Simulation summary

r2SCAN shifted to the HSE06 gap gives SmSbO4 (samarium orthoantimonate) (P21/c) a n (λ = 589 nm, E at 20° to a) of 1.96, an index of refraction at 589 nm for light polarized 30° from the c-axis of 2.00 and a refractive index at 589 nm for light polarized along b of 2.01.

AMSET without the carriers' screening of phonons (r2SCAN's bands fitted to HSE06's, with spin-orbit coupling) gives ordered CuTe0.5Se1.5 (Cc) a Fröhlich scattering fraction for holes in the impurity-free crystal at 600 K of 87 %, a ratio of the maximum p-type power factor along the best axis to the worst-axis power factor at the same carrier concentration (AMSET, 600 K) of 4.1, an AMSET best-axis power factor S²σ at optimal hole doping at 600 K of 36.1 μW/(cm K²), a p-type conductivity at p = 10¹⁹ cm⁻³ and 600 K (AMSET) of 31 S/cm and an AMSET-calculated mobility at 600 K for a hole concentration of 10¹⁹ cm⁻³ of 20 cm2/V·s.

DFT (r2SCAN) gives CaPdZn2 (Pnma) a CIELAB lightness of 82, an a* value of 2, a color parameter b* of 5 and a chroma C* of 6.

r2SCAN+rVV10 predicts that ordered Y2Te0.5Se2.5 (C2/m) has a calculated Eg^dir (with SOC) of 0.35 eV.

r2SCAN + SOC predicts that n-type conduction in GeBr2F10 (P21/c) has a maximum S²σ/τ at room temperature of 5.1 ×10¹⁰ W/(m K² s), a maximum S²σ/τ at 600 K of 10 ×10¹⁰ W/(m K² s) and a maximum S²σ/τ at 900 K of 12 ×10¹⁰ W/(m K² s).

r2SCAN + SOC predicts that Sr2YNi9 (R-3m) has an Y orbital magnetic moment (spin quantization axis along c) of -0.003 μ_B.

r2SCAN+rVV10 gives In4SnSe4 (Pa-3) a barycentre of the filled part of the Sn 5p band referenced to the valence band edge Ev of -1.69 eV, a Se 4p orbital occupancy per atom of 4.5 and a barycentre of the filled part of the Se 4p band referenced to the valence band edge Ev of -2.25 eV.

DFT (r2SCAN) gives Cs4B6Bi3Sb8 (F23) (temperature: 300) a r2SCAN BTE 4ph share of heat-carrying phonon scattering at room temperature of 10.0 % and a κ-weighted median phonon MFP (r2SCAN, BTE, 300 K) of 16.5 nm.

DFT (r2SCAN) predicts that MgZn4(Se2O4)(Se2O5)2(SeO3)2 (P1) has an energy above the convex hull of 96 meV per atom, a cohesive energy per atom of 3.63 eV/atom and a mass per unit volume of 4.60 g cm⁻³.

DFT (r2SCAN) predicts that Mg2CoSn (P63/mmc) (-1% uniaxial strain along [11-20]) has a lowest zone-center optical phonon frequency (negative if imaginary) of 83.72 1/cm.

r2SCAN+U+rVV10 shifted to the HSE06 gap predicts that CsMnI2Br (I4cm) has a direct absorption edge (α = 1 μm⁻¹) of 3.61 eV, a calculated absorption onset relative to the band gap of 0.20 eV, a direct absorption edge (α = 10 μm⁻¹) of 4.03 eV, a 589 nm absorption coefficient due to k-conserving transitions of 0.00 per μm and an ideal solar cell efficiency for a 0.5 μm thick absorber with direct absorption only of 0.8 %.

DFT (r2SCAN) predicts that LaNiCuAs2 (I-4m2) has a La-site Vzz of 1.65 ×10²¹ V/m², an EFG asymmetry parameter η at the La site of 0.00, a magnitude of the La quadrupole coupling constant of 8.22 MHz, a highest NQR transition frequency for La of 1.76 MHz, a Ni-site Vzz of 1.40 ×10²¹ V/m² and an EFG asymmetry parameter η at the Ni site of 0.00.

DFT-LDA gives KHCl2 (I4/mcm) a K0 of 24 GPa.

r2SCAN+rVV10 predicts that TaNiS5 (Cmcm) (600 K) has a third- to second-order force ratio F3/F2 in percent at classical thermal displacements of 25, a Γ_4ph as a percentage of Γ_total for heat-carrying phonons of 11 and a percentage of lattice thermal conductivity from wave-like tunnelling of 5.

r2SCAN and r2SCAN+rVV10 predicts that C4H4Li2O6 (Cc) has an ε_inf of 2.43, an ε_ionic of 1.68, a refractive index of 1.56, a n_max − n_min of 0.112, an optical reflectivity at photon energies below Eg of 0.048 and an optical polarizability of 11.1 Å³ per formula unit.

r2SCAN+rVV10 gives ScBr3 (R-3) a mean atomic volume of 29.9 Å^3/atom.

RPBE gives NdVO4 (I41/amd) an enthalpy of formation of -2.88 eV/atom.

DFT (r2SCAN) gives Y2Ir3AuGa4 (P-4m2) an imaginary part of the dielectric constant due to interband transitions at 3 eV of 11 and an imaginary part of the dielectric constant due to interband transitions at 5 eV of 8.3.

DFT (r2SCAN) predicts that Sc3N (R-3m) has a shear modulus of elasticity of 58 GPa and a modulus of elasticity of 143 GPa.

DFT (r2SCAN) gives CaY2Pd9 (P4/mmm) a Ca 3d PDOS at EF (states/eV/Ca atom) of 0.26, an Y 4d PDOS at EF (states/eV/Y atom) of 0.38 and a Pd 4d PDOS at EF (states/eV/Pd atom) of 0.42.

r2SCAN + SOC predicts that hole transport in ordered Mg0.25Cd0.75Te (P-43m) has a maximum S²σ/τ at room temperature of 6.5 ×10¹⁰ W/(m K² s), a maximum S²σ/τ at 600 K of 19 ×10¹⁰ W/(m K² s) and a maximum S²σ/τ at 900 K of 36 ×10¹⁰ W/(m K² s).

hybrid DFT (HSE06) predicts that HgGeSe (C2/m) has a calculated bandgap energy of 0.00 eV.

r2SCAN+rVV10 predicts that the Ag2CdSnS4(101) surface (Pm) has an E_surf of 0.43 J/m².

r2SCAN+rVV10 shifted to the HSE06 gap predicts that CaSnSe3 (R-3) has a calculated absorption onset relative to the band gap of 0.23 eV, a direct absorption edge (α = 10 μm⁻¹) of 2.17 eV, a 589 nm absorption coefficient due to k-conserving transitions of 6.6 per μm and an ideal solar cell efficiency for a 0.5 μm thick absorber with direct absorption only of 21.9 %.

hybrid DFT (HSE06) gives Ag2PdAuCl6 (P1) a maximum absolute site-projected moment within Au spheres of 0.42 μ_B and a maximum absolute site-projected moment within Cl spheres of 0.12 μ_B.

r2SCAN+U gives LiNiPO4 (lithium nickel phosphate) (Cmcm) (300 K) a median mean free path of heat carriers of 29 nm, a median heat-carrier speed of 3.9 km/s and a median relaxation time τ of the heat carriers of 6.7 ps.

r2SCANh predicts that Mg4Hg3ZnSi8P16 (I-4) has a net spin moment of 0.00 μB/atom.

DFT (r2SCAN) gives ZnSnAsP (I212121) a mass-specific isochoric heat capacity at 298 K of 0.317 J/(g K).

r2SCAN+U predicts that Sr3Fe2SnO9 (P-3m1) (remark: metallic, and in good metals electrons carry most of the heat) has a Pugh's ductility index (B/G) of 1.67, a longitudinal speed of sound of 7.02 km/s, a vt of 4.05 km/s, a Debye sound velocity vD of 4.49 km/s, a Debye temperature θD of 583 K and a κ_min of 1.6 W/m·K.

DFT (r2SCAN) gives Cd4Zn2Se3STe2 (C2) a harmonic mean of the directional hole effective masses of 0.255 m0, a highest zone-center phonon frequency of the computed cell of 261.4 1/cm and an energy relative to the composition-weighted average of Cd2ZnS2Te and Cd2ZnSe2Te in their I-4m2 forms of 1.469 meV per atom.

r2SCAN+rVV10 predicts that LaRh(001) grown on ErAuSn(110), lattice match 2 (remark: this method failed a lab check: work of separation) has a W_sep of 2.23 J/m².

r2SCAN+rVV10 gives Ti2CdN (Cmcm) a mean atomic volume of 13.9 Å^3/atom.